DFT results

r2SCAN+D3(BJ) gives gallium vanadate (No. 63) a unit cell volume (24 atoms) of 271.8 Å³. r2SCAN+rVV10 predicts that Ca₅Si₂As₂ (No. 64) has a cell volume (Z = 4) of 919.8 Å³. PET-OMat-S (machine-learned potential) predicts that Pd₈Zn₂Bi (No. 12) has a conventional cell volume of 351.1 Å³ and a number of atoms in the cell of 22. MACE-MPA-0 (machine-learned potential) gives Hf₄CNS₂ (No. 162) a volume of the conventional unit cell of 352.9 Å³ and a number of atoms in the cell of 24.